DFT results

formula; space group; functional; mean atomic volume [Å^3/atom]
tetragonal Au1 O1 Sc2 Y1; P4/mmm, #123; r²SCAN; 18